DFT results

Q: What does r²SCAN+U and HSE06 give for Cu3Fe4V6O24 (No. 1)?
A: The static dielectric constant is 14.8.

Q: What does r²SCAN with HSE06 band edges give for a missing nitrogen atom in LaCuHf2N4 (No. 63) (Wyckoff position 4c at (0, 0.44, 0.25), chemical potentials set by the host's decomposition phases) (remark: further charges may be stable)?
A: The formation energy with Fermi level at valence band top (charge +3) is 1.09 eV, the formation energy with Fermi level at valence band top (charge +2) is 0.79 eV, the formation energy with Fermi level at valence band top (charge +1) is 0.54 eV and the formation energy with Fermi level at valence band top (charge 0) is 1.55 eV.

Q: What does GGA-PBEsol give for Ga7P6Sb (No. 160)?
A: The volume is 21.2 Å³ per atom.

Task: estimate the r²SCAN+rVV10 result for C12H12I3N2Sb (No. 2).
Answer: electron mass (at 5° from [110]) 1.1 m_e, electron mass (at 14° from [1−10]) 3.8 m_e and electron mass (at 14° from the normal to the ab plane) 9.1 m_e

Q: What does r²SCAN+rVV10 give for AgPdSbSe3 (No. 19)?
A: The bulk modulus is 37 GPa.

Task: estimate the r2SCAN meta-GGA result for Au2HgSnSSe3 (No. 8) (remark: doubtful).
Answer: mean electronic relative permittivity 9.519 and long-wavelength refractive index (mean over directions) 3.085

Task: estimate the GGA-PBEsol result for Sc8S5O7 (No. 5).
Answer: lowest optical phonon at the zone centre (negative if imaginary) -30.72 cm⁻¹

Task: estimate the r2SCAN meta-GGA result for SrMnRuAs2 (I-4m2).
Answer: field gradient Vzz (As) -5.69 ×10²¹ V/m², field gradient's asymmetry (As) 0.21, quadrupole coupling size (As) 42.8 MHz and highest NQR line (As) 21.5 MHz

Q: What does GGA-PBEsol give for Na2GeO3 (No. 36)?
A: The hole mass (harmonic mean over directions) is 3.300 m_e.

Q: What does r²SCAN with HSE06 band edges give for an interstitial hydrogen atom in AlWO4 (No. 12) (remark: further charges may be stable)?
A: The transition level above valence band (+1/0) is 1.59 eV and the transition level below conduction band (+1/0) is 0.75 eV.

Task: estimate the r2SCAN meta-GGA result for Tl2MnHf2S6 (C2/m).
Answer: energy above hull 0.0 meV/atom, cohesive energy 4.78 eV/atom, density 6.20 g/cm³ and formation energy with spin-orbit coupling -1.311 eV/atom

Task: estimate the r2SCAN meta-GGA result for double perovskite Sr2DyRuO6 (at a temperature of 300 K).
Answer: lattice thermal conductivity (a) 3.0 W/(m K), lattice thermal conductivity (b) 3.1 W/(m K) and lattice thermal conductivity (c) 3.2 W/(m K)